crystal & space group & system & functional & remark & result \\
\hline
hafnium zirconate (HfZrO$_{4}$) & Pc, no. 7 & scandium-tantalum pair (Sc$_\text{Hf}$–Ta$_\text{Hf}$), compositionally ordered alloy & PBE0 & - & pairing energy (Sc$_\text{Hf}^{0}$ + Ta$_\text{Hf}^{+1}$ ⇌ (Sc$_\text{Hf}$-Ta$_\text{Hf}$)$^{+1}$, > 0 is attractive) 0.07 eV; pairing energy (Sc$_\text{Hf}^{-1}$ + Ta$_\text{Hf}^{+1}$ ⇌ (Sc$_\text{Hf}$-Ta$_\text{Hf}$)$^{0}$, > 0 is attractive) 0.21 eV; pairing energy (Sc$_\text{Hf}^{-1}$ + Ta$_\text{Hf}^{0}$ ⇌ (Sc$_\text{Hf}$-Ta$_\text{Hf}$)$^{-1}$, > 0 is attractive) 0.04 eV \\
indium gallium zinc oxide (InGaZnO$_{4}$) & P2/m, no. 10 & tin-tin pair (Sn$_\text{Ga}$–Sn$_\text{In}$), compositionally ordered alloy & HSE & - & pairing energy (Sn$_\text{Ga}^{+1}$ + Sn$_\text{In}^{+1}$ ⇌ (Sn$_\text{Ga}$-Sn$_\text{In}$)$^{+2}$, > 0 is attractive) -0.34 eV \\
α-aluminum(III) oxide & R-3c, no. 167 & hafnium-hydrogen pair (Hf$_\text{Al}$–H$_\text{i}$) & PBE0 & - & pairing energy (Hf$_\text{Al}^{+1}$ + H$_\text{i}^{+1}$ ⇌ (Hf$_\text{Al}$-H$_\text{i}$)$^{+2}$, > 0 is attractive) -0.27 eV; pairing energy (Hf$_\text{Al}^{+1}$ + H$_\text{i}^{-1}$ ⇌ (Hf$_\text{Al}$-H$_\text{i}$)$^{0}$, > 0 is attractive) 2.15 eV; pairing energy (Hf$_\text{Al}^{0}$ + H$_\text{i}^{-1}$ ⇌ (Hf$_\text{Al}$-H$_\text{i}$)$^{-1}$, > 0 is attractive) 1.38 eV; pairing energy (Hf$_\text{Al}^{-1}$ + H$_\text{i}^{-1}$ ⇌ (Hf$_\text{Al}$-H$_\text{i}$)$^{-2}$, > 0 is attractive) 0.87 eV \\
cubic boron monoarsenide & - & beryllium-vacancy pair (Be$_\text{B}$–V$_\text{As}$) & HSE & Be_B–v_As can rearrange into a lower defect; v_As(0) can rearrange into a lower defect & pairing energy (E$_{F}$ = E$_{v}$ + E$_{g}$/2, > 0 is attractive) 1.39 eV; pairing energy (neutral pair from neutral constituents, > 0 is attractive) 2.30 eV \\
CuAu-I ordered InGaAs$_{2}$ & P-4m2, no. 115 & beryllium-vacancy pair (Be$_\text{Ga}$–V$_\text{In}$), compositionally ordered alloy & r²SCAN & Be_Ga–v_In can rearrange into a lower defect; v_In can rearrange into a lower defect & pairing energy (Be$_\text{Ga}^{-1}$ + V$_\text{In}^{-1}$ ⇌ (Be$_\text{Ga}$-V$_\text{In}$)$^{-2}$, > 0 is attractive) -0.23 eV \\
hexagonal boron nitride & - & boron-nitrogen pair (B$_\text{N}$–N$_\text{B}$) & HSE & B_N(+1) may not be converged; N_B(+2) may not be converged & pairing energy (p-type limit, E$_{F}$ = E$_{v}$, > 0 is attractive) 4.52 eV \\
rutile tin(IV) oxide & - & vacancy-hydrogen pair (V$_\text{Sn}$–H$_\text{i}$) & HSE & the host may rearrange around v_Sn–H_i(0); v_Sn–H_i can rearrange into a lower defect; the host may rearrange around v_Sn(-1); v_Sn can rearrange into a lower defect & pairing energy (V$_\text{Sn}^{-1}$ + H$_\text{i}^{+1}$ ⇌ (V$_\text{Sn}$-H$_\text{i}$)$^{0}$, > 0 is attractive) 2.32 eV \\
diamond cubic elemental silicon & - & zinc-carbon pair (Zn$_\text{Si}$–C$_\text{i}$) & HSE & Zn_Si–C_i(+1) can rearrange into a lower defect; Zn_Si–C_i(+1) has rearranged away from the named sites; the host may rearrange around Zn_Si–C_i(+1); Zn_Si–C_i can rearrange into a lower defect & pairing energy (p-type limit, E$_{F}$ = E$_{v}$, > 0 is attractive) 1.76 eV \\
baddeleyite-type hafnium(IV) oxide & - & calcium-lanthanum pair (Ca$_\text{Hf}$–La$_\text{Hf}$) & HSE & the host may rearrange around Ca_Hf–La_Hf(0); the host may rearrange around Ca_Hf(0) & pairing energy (Ca$_\text{Hf}^{0}$ + La$_\text{Hf}^{0}$ ⇌ (Ca$_\text{Hf}$-La$_\text{Hf}$)$^{0}$, > 0 is attractive) 0.89 eV \\
alpha-quartz silicon(IV) oxide & P3$_{2}$21, no. 154 & boron-hafnium pair (B$_\text{Si}$–Hf$_\text{Si}$) & HSE & the host may rearrange around B_Si–Hf_Si(+1) & pairing energy (B$_\text{Si}^{+1}$ + Hf$_\text{Si}^{0}$ ⇌ (B$_\text{Si}$-Hf$_\text{Si}$)$^{+1}$, > 0 is attractive) 0.52 eV \\
cubic scandium sesquioxide & Ia-3, no. 206 & silicon-vacancy pair (Si$_\text{Sc}$–V$_\text{Sc}$) & HSE & - & pairing energy (Si$_\text{Sc}^{+1}$ + V$_\text{Sc}^{-3}$ ⇌ (Si$_\text{Sc}$-V$_\text{Sc}$)$^{-2}$, > 0 is attractive) 1.03 eV; pairing energy (Si$_\text{Sc}^{-1}$ + V$_\text{Sc}^{-3}$ ⇌ (Si$_\text{Sc}$-V$_\text{Sc}$)$^{-4}$, > 0 is attractive) -0.09 eV \\
4H-carborundum & - & boron-scandium pair (B$_\text{C}$–Sc$_\text{Si}$) & r²SCAN & B_C–Sc_Si can rearrange into a lower defect & pairing energy (B$_\text{C}^{0}$ + Sc$_\text{Si}^{0}$ ⇌ (B$_\text{C}$-Sc$_\text{Si}$)$^{0}$, > 0 is attractive) 1.23 eV; pairing energy (B$_\text{C}^{0}$ + Sc$_\text{Si}^{-1}$ ⇌ (B$_\text{C}$-Sc$_\text{Si}$)$^{-1}$, > 0 is attractive) 0.55 eV; pairing energy (B$_\text{C}^{-1}$ + Sc$_\text{Si}^{-1}$ ⇌ (B$_\text{C}$-Sc$_\text{Si}$)$^{-2}$, > 0 is attractive) -1.14 eV \\
rhombohedral LaAlO3 & R-3c & Ca on La's site next to a vacancy of Al & HSE & the host may rearrange around Ca_La–v_Al(0); the host may rearrange around v_Al(+1); a level of Ca_La–v_Al may be missing & pairing energy (Ca$_\text{La}^{-1}$ + V$_\text{Al}^{+1}$ ⇌ (Ca$_\text{La}$-V$_\text{Al}$)$^{0}$, > 0 is attractive) 1.31 eV \\
wurtzite gallium mononitride & P6$_{3}$mc, no. 186 & calcium-phosphorus pair (Ca$_\text{Ga}$–P$_\text{N}$) & HSE & Ca_Ga–P_N can rearrange into a lower defect & pairing energy (Ca$_\text{Ga}^{0}$ + P$_\text{N}^{+1}$ ⇌ (Ca$_\text{Ga}$-P$_\text{N}$)$^{+1}$, > 0 is attractive) 0.99 eV; pairing energy (Ca$_\text{Ga}^{0}$ + P$_\text{N}^{0}$ ⇌ (Ca$_\text{Ga}$-P$_\text{N}$)$^{0}$, > 0 is attractive) 0.12 eV; pairing energy (Ca$_\text{Ga}^{-1}$ + P$_\text{N}^{0}$ ⇌ (Ca$_\text{Ga}$-P$_\text{N}$)$^{-1}$, > 0 is attractive) -0.50 eV \\
wurtzite zinc monoxide & P6$_{3}$mc, no. 186 & sulfur-silicon pair (S$_\text{O}$–Si$_\text{Zn}$) & HSE & the host may rearrange around S_O(+2) & pairing energy (p-type limit, E$_{F}$ = E$_{v}$, > 0 is attractive) -0.81 eV \\
wurtzite aluminium nitride & P6$_{3}$mc, no. 186 & boron-nitrogen pair (B$_\text{Al}$–N$_\text{i}$) & PBE0 & the host may rearrange around B_Al–N_i(-3); B_Al–N_i(-3) may not be converged & pairing energy (B$_\text{Al}^{0}$ + N$_\text{i}^{-3}$ ⇌ (B$_\text{Al}$-N$_\text{i}$)$^{-3}$, > 0 is attractive) 1.52 eV \\
zinc-blende SiGe & - & arsenic-phosphorus pair (As$_\text{Si}$–P$_\text{Ge}$), compositionally ordered alloy & r²SCAN & As_Si–P_Ge(+2) can rearrange into a lower defect; As_Si–P_Ge can rearrange into a lower defect & pairing energy (As$_\text{Si}^{+1}$ + P$_\text{Ge}^{+1}$ ⇌ (As$_\text{Si}$-P$_\text{Ge}$)$^{+2}$, > 0 is attractive) -0.69 eV \\
β-gallium sesquioxide & - & carbon-magnesium pair (C$_\text{O}$–Mg$_\text{Ga}$) & HSE & - & pairing energy (n-type limit, E$_{F}$ = E$_{c}$, > 0 is attractive) -1.41 eV; pairing energy (neutral pair from neutral constituents, > 0 is attractive) 1.52 eV \\
ZB gallium monoarsenide & - & arsenic-selenium pair (As$_\text{Ga}$–Se$_\text{As}$) & HSE & - & pairing energy (p-type limit, E$_{F}$ = E$_{v}$, > 0 is attractive) -0.71 eV; pairing energy (E$_{F}$ = E$_{v}$ + E$_{g}$/2, > 0 is attractive) 0.45 eV; pairing energy (n-type limit, E$_{F}$ = E$_{c}$, > 0 is attractive) 0.63 eV; pairing energy (neutral pair from neutral constituents, > 0 is attractive) 0.63 eV \\
bixbyite diindium trioxide & Ia-3, no. 206 & carbon-hydrogen pair (C$_\text{O}$–H$_\text{i}$) & PBE0 & the host may rearrange around C_O–H_i(+5); C_O–H_i(+5) may not be converged; the host may rearrange around C_O(+4) & pairing energy (C$_\text{O}^{+4}$ + H$_\text{i}^{+1}$ ⇌ (C$_\text{O}$-H$_\text{i}$)$^{+5}$, > 0 is attractive) -1.10 eV \\
monoclinic zirconium(IV) oxide & P2$_{1}$/c, no. 14 & aluminum-yttrium pair (Al$_\text{Zr}$–Y$_\text{Zr}$) & HSE & the host may rearrange around Al_Zr–Y_Zr(0); the host may rearrange around Al_Zr(+1); the host may rearrange around Y_Zr(+1) & pairing energy (Fermi level at the host's own trapped hole's level, > 0 is attractive) 1.26 eV \\
zinc-blende ZnS & - & vacancy-hydrogen pair (V$_\text{S}$–H$_\text{i}$) & HSE & - & pairing energy (V$_\text{S}^{+2}$ + H$_\text{i}^{+1}$ ⇌ (V$_\text{S}$-H$_\text{i}$)$^{+3}$, > 0 is attractive) -0.69 eV; pairing energy (V$_\text{S}^{0}$ + H$_\text{i}^{+1}$ ⇌ (V$_\text{S}$-H$_\text{i}$)$^{+1}$, > 0 is attractive) 2.06 eV; pairing energy (V$_\text{S}^{0}$ + H$_\text{i}^{-1}$ ⇌ (V$_\text{S}$-H$_\text{i}$)$^{-1}$, > 0 is attractive) 1.40 eV \\
diamond-cubic germanium & - & aluminum-antimony pair (Al$_\text{Ge}$–Sb$_\text{Ge}$) & HSE & - & pairing energy (p-type limit, E$_{F}$ = E$_{v}$, > 0 is attractive) 0.43 eV; pairing energy (E$_{F}$ = E$_{v}$ + E$_{g}$/2, > 0 is attractive) 0.43 eV; pairing energy (n-type limit, E$_{F}$ = E$_{c}$, > 0 is attractive) 0.43 eV; pairing energy (neutral pair from neutral constituents, > 0 is attractive) 1.18 eV \\
hexagonal lanthanum sesquioxide & - & hafnium-yttrium pair (Hf$_\text{La}$–Y$_\text{La}$) & HSE & - & pairing energy (Fermi level at the host's own trapped hole's level, > 0 is attractive) 0.03 eV; pairing energy (E$_{F}$ = E$_{v}$ + E$_{g}$/2, > 0 is attractive) 0.17 eV \\
alpha-beryllium monoxide & - & lithium-lithium pair (Li$_\text{Be}$–Li$_\text{Be}$) & r²SCAN & - & pairing energy (Li$_\text{Be}^{-1}$ + Li$_\text{Be}^{0}$ ⇌ (Li$_\text{Be}$-Li$_\text{Be}$)$^{-1}$, > 0 is attractive) 0.30 eV; pairing energy (Li$_\text{Be}^{-1}$ + Li$_\text{Be}^{-1}$ ⇌ (Li$_\text{Be}$-Li$_\text{Be}$)$^{-2}$, > 0 is attractive) -0.82 eV \\
rutile GeO2 & P42/mnm & Al on Ge's site next to Si on Ge's site & HSE & - & pairing energy (p-type limit, E$_{F}$ = E$_{v}$, > 0 is attractive) 0.17 eV; pairing energy (E$_{F}$ = E$_{v}$ + E$_{g}$/2, > 0 is attractive) 0.00 eV; pairing energy (n-type limit, E$_{F}$ = E$_{c}$, > 0 is attractive) 0.00 eV; pairing energy (neutral pair from neutral constituents, > 0 is attractive) 0.17 eV \\
C & Fd-3m & N on C's site next to Sn on C's site & HSE & - & pairing energy (p-type limit, E$_{F}$ = E$_{v}$, > 0 is attractive) 1.58 eV; pairing energy (E$_{F}$ = E$_{v}$ + E$_{g}$/2, > 0 is attractive) 1.58 eV; pairing energy (n-type limit, E$_{F}$ = E$_{c}$, > 0 is attractive) 2.28 eV; pairing energy (neutral pair from neutral constituents, > 0 is attractive) 1.52 eV \\